Computed values

Within HSE06, Li2GeSe3 in Cm is found to have a calculated direct band gap of 0.739 eV.
Within HSE06, Na2ZrTeO6 in R-3 is found to have a calculated direct band gap of 4.826 eV.
ScO2 in C2/m (uniaxial strain ε = +1.5% along [100]) was studied in r2SCAN0, where its calculated direct band gap equals 6.530 eV.
AlB2N3 in Cmc21 (+1% biaxial strain in the (001) plane) was studied in HSE06, where its calculated direct band gap equals 5.905 eV.